Formula  Space group  System  Functional  Remark  Result
Sn3O4  P4_2/mbc  substitutional Cl on the O site (Cl(O)), site 8g at 0.33 0.83 0.25, in the growth that favours it most  r2SCAN with HSE06 band edges  -  charge-state +1 formation energy (E_F at the VB maximum) 0.22 eV; charge-state 0 formation energy (E_F at the VB maximum) 2.18 eV; charge-state -1 formation energy (E_F at the VB maximum) 3.74 eV
Al₄SnO₇  #31  neodymium-for-tin substitution, growth conditions most conducive to defect formation  r2SCAN with HSE06 band edges  further charges may be stable  charge-state +1 formation energy (E_F at the VB maximum) -1.40 eV; charge-state 0 formation energy (E_F at the VB maximum) 2.12 eV
Tb3WO6(BO3)  P6_3  H at an interstitial site (H(i)), in the growth that favours it most  r2SCAN with HSE06 band edges  -  charge-state +1 formation energy (E_F at the VB maximum) -2.23 eV; charge-state 0 formation energy (E_F at the VB maximum) 1.41 eV; charge-state -1 formation energy (E_F at the VB maximum) 5.76 eV
Ca4MgSi2N6  Fddd  Si-on-Mg antisite (Si(Mg)), in the growth that favours it most  r2SCAN with HSE06 band edges  further charges may be stable  charge-state +2 formation energy (E_F at the VB maximum) -1.21 eV; charge-state +1 formation energy (E_F at the VB maximum) 1.23 eV; charge-state 0 formation energy (E_F at the VB maximum) 3.56 eV; charge-state -1 formation energy (E_F at the VB maximum) 6.51 eV; charge-state -2 formation energy (E_F at the VB maximum) 9.82 eV
La3YO6  R-3  La-on-Y antisite (La(Y)), site 3b at 0 0 0.5, in the growth that favours it most  r2SCAN with HSE06 band edges  -  charge-state 0 formation energy (E_F at the VB maximum) 0.10 eV; charge-state -1 formation energy (E_F at the VB maximum) 5.04 eV; charge-state -2 formation energy (E_F at the VB maximum) 10.38 eV
ScWN3  P2_1/m  substitutional Nb on the W site (Nb(W)), in equilibrium with the phases into which the crystal would decompose  r2SCAN with HSE06 band edges  -  charge-state -1 formation energy (E_F at the VB maximum) 2.83 eV
LaAgOS  P4/nmm  interstitial H, in the growth that favours it most  r2SCAN with HSE06 band edges  The perfect crystal gains by a distortion that a defect or a carrier set off in another calculation, so it is probably unstable at 0 K, and these numbers are for the undistorted form  charge-state +1 formation energy (E_F at the VB maximum) -0.01 eV; charge-state 0 formation energy (E_F at the VB maximum) 2.31 eV; charge-state -1 formation energy (E_F at the VB maximum) 3.51 eV
TiSnO4  I41md  interstitial O, in the growth that favours it most  r2SCAN with HSE06 band edges  further charges may be stable  charge-state 0 formation energy (E_F at the VB maximum) 3.20 eV; charge-state -1 formation energy (E_F at the VB maximum) 5.75 eV; charge-state -2 formation energy (E_F at the VB maximum) 7.81 eV
YScSe3  C2/m  interstitial Sc (Sc(i)), in the growth that favours it most  r2SCAN+rVV10 with HSE06 band edges  further charges may be stable  charge-state +3 formation energy (E_F at the VB maximum) -3.54 eV; charge-state +2 formation energy (E_F at the VB maximum) -2.27 eV
delafossite CuGaO2  -  Cu monovacancy (V(Cu)), in the growth that favours it most  r2SCAN with HSE06 band edges  further charges may be stable  charge-state -1 formation energy (E_F at the VB maximum) 1.91 eV
BiPO4  P2_1/m  substitutional F on the O site (F(O)), site 2e at 0.37 0.25 0.6, in the growth that favours it most  r2SCAN with HSE06 band edges  -  charge-state +1 formation energy (E_F at the VB maximum) -2.44 eV; charge-state 0 formation energy (E_F at the VB maximum) 2.03 eV; charge-state -1 formation energy (E_F at the VB maximum) 5.34 eV
InPS4  I-4  substitutional F on the S site (F(S)), in the growth that favours it most  r2SCAN with HSE06 band edges  -  charge-state +1 formation energy (E_F at the VB maximum) -0.45 eV; charge-state 0 formation energy (E_F at the VB maximum) 1.98 eV; charge-state -1 formation energy (E_F at the VB maximum) 3.68 eV
ZnO  -  substitutional F on the O site (F(O)), in the growth that favours it most  r2SCAN with HSE06 band edges  further charges may be stable  charge-state +1 formation energy (E_F at the VB maximum) -2.04 eV; charge-state 0 formation energy (E_F at the VB maximum) 0.45 eV
AgCuHgSiSe4  I-4  Sr on Ag's site, in the growth that favours it most  r2SCAN with HSE06 band edges  further charges may be stable  charge-state +1 formation energy (E_F at the VB maximum) 0.82 eV; charge-state 0 formation energy (E_F at the VB maximum) 1.67 eV
ZnSiAsP  I2_12_12_1  Si-on-Zn antisite (Si(Zn)), in the growth that favours it most  r2SCAN with HSE06 band edges  -  charge-state +2 formation energy (E_F at the VB maximum) -0.50 eV; charge-state +1 formation energy (E_F at the VB maximum) 0.66 eV; charge-state 0 formation energy (E_F at the VB maximum) 2.17 eV; charge-state -1 formation energy (E_F at the VB maximum) 4.14 eV; charge-state -2 formation energy (E_F at the VB maximum) 6.60 eV
SrGa2Si2O8  P2_1/c  substitutional N on the O site (N(O)), site 4e at 0.27 0.64 0.01, in the growth that favours it most  r2SCAN with HSE06 band edges  -  charge-state +2 formation energy (E_F at the VB maximum) 1.26 eV; charge-state +1 formation energy (E_F at the VB maximum) 1.84 eV; charge-state 0 formation energy (E_F at the VB maximum) 2.56 eV; charge-state -1 formation energy (E_F at the VB maximum) 5.65 eV
Cu2In2Se3S  C2  Co on Cu's site, in the growth that favours it most  r2SCAN with HSE06 band edges  further charges may be stable  charge-state +1 formation energy (E_F at the VB maximum) -0.43 eV
Mg2BrCl3  R-3m  O on Br's site, in the growth that favours it most  r2SCAN+rVV10 with HSE06 band edges  -  charge-state +1 formation energy (E_F at the VB maximum) 1.96 eV; charge-state 0 formation energy (E_F at the VB maximum) 2.79 eV; charge-state -1 formation energy (E_F at the VB maximum) 4.76 eV
rutile SnO2  -  substitutional Li on the Sn site (Li(Sn)), in the growth that favours it most  r2SCAN with HSE06 band edges  further charges may be stable  charge-state -1 formation energy (E_F at the VB maximum) 7.60 eV; charge-state -2 formation energy (E_F at the VB maximum) 9.11 eV; charge-state -3 formation energy (E_F at the VB maximum) 11.23 eV
Ag2InGaTe4  I-4  substitutional Sn on the In site (Sn(In)), in the growth that favours it most  r2SCAN+rVV10 with HSE06 band edges  -  charge-state +1 formation energy (E_F at the VB maximum) 0.01 eV; charge-state 0 formation energy (E_F at the VB maximum) 0.83 eV; charge-state -1 formation energy (E_F at the VB maximum) 1.98 eV
BeAl2SiN4  I-42m  substitutional Li on the Be site (Li(Be)), in the growth that favours it most  r2SCAN with HSE06 band edges  further charges may be stable  charge-state 0 formation energy (E_F at the VB maximum) 2.14 eV; charge-state -1 formation energy (E_F at the VB maximum) 3.47 eV
C15H18N2O2S  P-1  H monovacancy (V(H)), site 2i at 0.38 0.48 0.26, in equilibrium with the phases into which the crystal would decompose  r2SCAN+rVV10 with HSE06 band edges  -  charge-state +1 formation energy (E_F at the VB maximum) 0.43 eV; charge-state 0 formation energy (E_F at the VB maximum) 1.36 eV; charge-state -1 formation energy (E_F at the VB maximum) 4.46 eV
Cu2GeSe3  Cc  substitutional vanadium on the Cu site, site 4a at 0.01 0.25 0.5, in the growth that favours it most  r2SCAN with HSE06 band edges  -  charge-state +1 formation energy (E_F at the VB maximum) 1.36 eV
BiCuOSe  P4/nmm  Se monovacancy (V(Se)), in the growth that favours it most  r2SCAN with HSE06 band edges  further charges may be stable  charge-state +2 formation energy (E_F at the VB maximum) 0.58 eV; charge-state 0 formation energy (E_F at the VB maximum) 2.07 eV